Within r2SCAN+U+rVV10, Fe3H5O12P2 in Cm, monoclinic is found to have a net magnetization μ₀M with unconstrained spin directions of 0.00 T and a resultant moment per magnetic site with spin orientations relaxed of 0.00 μB.